Ba3SrS4 (Pm-3m, #221) / PBE+D3 (remark: doubtful) / volume of the conventional unit cell 245.7 Å³ / number of formula units Z 1